First-principles data

MnCr2Se4 [P-1], -1% biaxial strain in the (001) plane by DFT (PBEsol) → largest Mn–ligand distance in the first coordination shell 2.599 Å, out-of-plane strain normal to (001) 0.903 %